Calculated properties

## a-Se0.63Ge0.25Te0.12
r²SCAN+rVV10 results
remark: a learned potential made the glass
phonon heat capacity Cv(100 K) in the harmonic approximation: 0.207 J/(g K)
phonon heat capacity Cv(150 K) in the harmonic approximation: 0.247 J/(g K)
phonon heat capacity Cv(200 K) in the harmonic approximation: 0.267 J/(g K)
phonon heat capacity Cv(250 K) in the harmonic approximation: 0.277 J/(g K)
phonon heat capacity Cv(300 K) in the harmonic approximation: 0.284 J/(g K)
phonon heat capacity Cv(400 K) in the harmonic approximation: 0.290 J/(g K)

## a-Si0.68H0.14O0.1N0.08 (ρ = 2.371 g/cm³)
r²SCAN+rVV10 results
remark: a learned potential made the glass
phonon heat capacity Cv(100 K) in the harmonic approximation: 0.288 J/(g K)
phonon heat capacity Cv(150 K) in the harmonic approximation: 0.454 J/(g K)
phonon heat capacity Cv(200 K) in the harmonic approximation: 0.588 J/(g K)
phonon heat capacity Cv(250 K) in the harmonic approximation: 0.690 J/(g K)
phonon heat capacity Cv(300 K) in the harmonic approximation: 0.768 J/(g K)
phonon heat capacity Cv(400 K) in the harmonic approximation: 0.873 J/(g K)

## amorphous hafnium lutetium silicon oxynitride (Lu/(Hf+Lu+Si) = 0.09, Si/(Hf+Lu+Si) = 0.06, N/(N+O) = 0.5)
r²SCAN+rVV10 results
remark: a learned potential made the glass
phonon heat capacity Cv(100 K) in the harmonic approximation: 0.110 J/(g K)
phonon heat capacity Cv(150 K) in the harmonic approximation: 0.159 J/(g K)
phonon heat capacity Cv(200 K) in the harmonic approximation: 0.197 J/(g K)
phonon heat capacity Cv(250 K) in the harmonic approximation: 0.227 J/(g K)
phonon heat capacity Cv(300 K) in the harmonic approximation: 0.249 J/(g K)
phonon heat capacity Cv(400 K) in the harmonic approximation: 0.278 J/(g K)

## amorphous Hf88Te12 oxide
r²SCAN+rVV10 results
remark: a learned potential made the glass
phonon heat capacity Cv(500 K) in the harmonic approximation: 0.327 J/(g K)
phonon heat capacity Cv(600 K) in the harmonic approximation: 0.338 J/(g K)

## a-Ge0.37Te0.3S0.19Se0.14
r²SCAN+rVV10 results
remark: a learned potential made the glass
phonon heat capacity Cv(100 K) in the harmonic approximation: 0.205 J/(g K)
phonon heat capacity Cv(150 K) in the harmonic approximation: 0.245 J/(g K)
phonon heat capacity Cv(200 K) in the harmonic approximation: 0.266 J/(g K)
phonon heat capacity Cv(250 K) in the harmonic approximation: 0.278 J/(g K)
phonon heat capacity Cv(300 K) in the harmonic approximation: 0.285 J/(g K)
phonon heat capacity Cv(400 K) in the harmonic approximation: 0.292 J/(g K)

## amorphous silicon-carbon-hydrogen (31 at.% Si, 38 at.% C and 31 at.% H, ρ = 2.325 g/cm³)
r²SCAN+rVV10 results
remark: a learned potential made the glass
phonon heat capacity Cv(500 K) in the harmonic approximation: 1.24 J/(g K)
phonon heat capacity Cv(600 K) in the harmonic approximation: 1.35 J/(g K)

## amorphous carbon-hydrogen (79 at.% C and 21 at.% H, ρ = 2.713 g/cm³)
r²SCAN+rVV10 results
remark: a learned potential made the glass; the glass is under strong stress
phonon heat capacity Cv(500 K) in the harmonic approximation: 1.33 J/(g K)
phonon heat capacity Cv(600 K) in the harmonic approximation: 1.55 J/(g K)

## a-Ta0.51Hf0.49O2.25
r²SCAN+rVV10 results
remark: a learned potential made the glass
phonon heat capacity Cv(100 K) in the harmonic approximation: 0.120 J/(g K)
phonon heat capacity Cv(150 K) in the harmonic approximation: 0.177 J/(g K)
phonon heat capacity Cv(200 K) in the harmonic approximation: 0.221 J/(g K)
phonon heat capacity Cv(250 K) in the harmonic approximation: 0.255 J/(g K)
phonon heat capacity Cv(300 K) in the harmonic approximation: 0.280 J/(g K)
phonon heat capacity Cv(400 K) in the harmonic approximation: 0.313 J/(g K)

## amorphous Fe78B13Cr9
r2SCAN meta-GGA results
remark: a learned potential made the glass
phonon heat capacity Cv(500 K) in the harmonic approximation: 0.477 J/(g K)
phonon heat capacity Cv(600 K) in the harmonic approximation: 0.483 J/(g K)

## amorphous In17Te75Se8
r²SCAN+rVV10 results
remark: a learned potential made the glass
phonon heat capacity Cv(100 K) in the harmonic approximation: 0.172 J/(g K)
phonon heat capacity Cv(150 K) in the harmonic approximation: 0.188 J/(g K)
phonon heat capacity Cv(200 K) in the harmonic approximation: 0.195 J/(g K)
phonon heat capacity Cv(250 K) in the harmonic approximation: 0.199 J/(g K)
phonon heat capacity Cv(300 K) in the harmonic approximation: 0.201 J/(g K)
phonon heat capacity Cv(400 K) in the harmonic approximation: 0.203 J/(g K)

## Ni0.66B0.15P0.11Si0.08 amorphous alloy
r2SCAN meta-GGA results
remark: a learned potential made the glass
phonon heat capacity Cv(500 K) in the harmonic approximation: 0.510 J/(g K)
phonon heat capacity Cv(600 K) in the harmonic approximation: 0.519 J/(g K)

## a-Si-C (27 at.% C, balance Si, ρ = 2.321 g/cm³)
r²SCAN+rVV10 results
remark: a learned potential made the glass
phonon heat capacity Cv(500 K) in the harmonic approximation: 0.913 J/(g K)
phonon heat capacity Cv(600 K) in the harmonic approximation: 0.951 J/(g K)